crystal & space group & theory & volume of the unit cell [Å³] & number of formula units Z \\
\hline
KRbNa2Cd2Te4 & C222 & r2SCAN meta-GGA & 692.7 & 2 \\